Computed values

- L12 NiPt3 in Pm-3m: DFT-PBE (remark: not the ground state) unit cell volume (4 atoms) 58.23 Å³
- chromium(II) fluoride in P21/c: AM05 unit cell volume 80.52 Å³, number of formula units Z 2
- YCd4O10B3 in Cm: revPBE unit cell volume 455.4 Å³, number of formula units Z 2
- molybdenum chromium carbide Mo3CrC3 in Pmn21: DFT-r2SCAN unit cell volume (Z = 4) 303.0 Å³
- gamma-CuTi: EAM (force field) unit cell volume (4 atoms) 59.39 Å³
- TmCuS2 in Pnma: DFT-r2SCAN unit cell volume 319.8 Å³, number of formula units Z 4
- manganese zinc tin oxide MnZnSn2O6 in R3: PET-OMat-S (machine-learned potential) unit cell volume (hexagonal axes) 368.0 Å³, number of formula units Z 3, volume per atom 12.27 Å³
- intermetallic AgAu2Cu9 in P-3m1: DFT-r2SCAN unit cell volume (Z = 1) 155.9 Å³, volume per atom 12.99 Å³